Simulation summary

crystal, space group, case, method, remark, formation enthalpy [eV per atom]
IrMg2NiO6, R3, -, r2SCAN+U, -, -1.8
rhombohedral AgO3Ta, R3c, -, DFT-PBEsol, -, -2.0
FeNiRh4Ga2, P4/mmm, -, DFT (r2SCAN), -, -0.5
Cd2HgMnS4, R3m, -, TM, not the ground state; doubtful: it includes the strain energy of another functional's geometry, -0.5
BiCHf2, R-3m, -, DFT (r2SCAN), -, -0.6
CaCuO2, C2/m, -, DFT (r2SCAN), -, -1.9
YAl0.25V0.75O3, Pnma, randomly mixed alloy, r2SCAN+U, -, -3.4
SnTi2W, Cmcm, -, DFT (r2SCAN), -, -0.3
Pt9TaY2, P4/mmm, -, DFT (r2SCAN), -, -1.0
CaCd3O4, Pmmm, -, RPA@r2SCAN, -, -1.8
HfMoSe2Te2, P-3m1, -, r2SCAN+rVV10, -, -0.8
Al4C2SeSn, P-6m2, -, DFT (r2SCAN), -, -0.1
BGaSb2, R3m, -, PET-OMat-S (machine-learned potential), -, 0.3
Ca2OSb2Sr2, I4/mmm, -, r2SCAN+rVV10, -, -1.9
Cu3VZn2, P4/mmm, -, DFT (r2SCAN), -, 0.0
InIr2Mo, P4/mmm, -, DFT (r2SCAN), -, -0.2